{"compound": "non-crystalline TiO2-La2O3-HfO2 (molar ratio 45.1:22:32.9)", "method": "r²SCAN+rVV10", "remark": "a learned potential made the glass", "harmonic heat capacity (100 K) [J/(g K)]": 0.161, "harmonic heat capacity (150 K) [J/(g K)]": 0.240, "harmonic heat capacity (200 K) [J/(g K)]": 0.300, "harmonic heat capacity (250 K) [J/(g K)]": 0.343, "harmonic heat capacity (300 K) [J/(g K)]": 0.375, "harmonic heat capacity (400 K) [J/(g K)]": 0.414}
{"compound": "rutile SnO2", "space_group": "P42/mnm", "system": "N-H pair (N(O)–H(i))", "method": "HSE", "metastable transition level above valence band (+4/+3) [eV]": 0.48, "metastable transition level below conduction band (+4/+3) [eV]": 2.36, "metastable transition level above valence band (+3/+2) [eV]": 0.24, "metastable transition level below conduction band (+3/+2) [eV]": 2.60}
{"compound": "monoclinic Ag2Tl2Se3S", "space_group": "C2", "method": "r²SCAN+rVV10", "colour CIELAB (L*)": 62, "colour CIELAB (a*)": -4, "colour CIELAB (b*)": 6, "colour CIELAB (C*)": 7}
{"compound": "monoclinic Zr2Hf2C3", "space_group": "C2/m", "method": "r²SCAN", "reflectance (450 nm) [%]": 40, "reflectance (550 nm) [%]": 42, "reflectance (633 nm) [%]": 40, "reflectance (650 nm) [%]": 40}
{"compound": "monoclinic Ru3BaO9", "space_group": "P21/m", "method": "r²SCAN", "energy of formation [eV/atom]": -1.34}
{"compound": "hexagonal DyLiGe", "space_group": "P-62m", "system": "electrons in the conduction band", "method": "r²SCAN + SOC", "remark": "The undoped crystal's own electrons and holes change the coefficient by 10 μV/K or more up to 10¹⁹ per cm³ at 300 K, up to 10²⁰ at 600 K and up to 10²⁰ at 900 K, and the second set's often at heavier doping and lower temperature too. Those values hang on the overlap, and on giving electrons and holes the same relaxation time. r2SCAN can close a real gap. In the DFT code and without spin-orbit coupling, HSE06 gives these bands no gap", "Seebeck coefficient at 600 K (doping 1e+18 per cm³) [μV/K]": -36, "Seebeck coefficient at 600 K (doping 1e+19 per cm³) [μV/K]": -39, "Seebeck coefficient at 600 K (doping 1e+20 per cm³) [μV/K]": -61, "Seebeck coefficient at 600 K (doping 1e+21 per cm³) [μV/K]": -25}
{"compound": "monoclinic CrZr5", "space_group": "C2/m", "method": "r²SCAN", "states at the Fermi level per eV per atom of its element (Zr 4d)": 1.23, "states at the Fermi level per eV per atom of its element (Cr 3d)": 0.52}
{"compound": "Ti4Co5In", "space_group": "P4/mmm", "method": "r²SCAN", "net moment [μB/atom]": 0.42}
{"compound": "rhombohedral Hg3MgCl8", "space_group": "R-3m", "method": "r²SCAN+rVV10", "volume [Å³/atom]": 24.7}
{"compound": "monoclinic Pt3Ni2Ti4", "space_group": "C2/m", "method": "r²SCAN", "states at the Fermi level per eV per atom of its element (Ti 3d)": 1.08, "states at the Fermi level per eV per atom of its element (Ni 3d)": 0.53, "states at the Fermi level per eV per atom of its element (Pt 5d)": 0.27}
{"compound": "orthorhombic Bi4Mg3Sr2", "space_group": "Cmce", "method": "r²SCAN+rVV10", "states at Fermi level with spin-orbit coupling [per eV per atom]": 0.29}
{"compound": "Ti2MnSe4S2", "space_group": "C2/m", "method": "r²SCAN+rVV10", "net moment [μB/atom]": 0.34}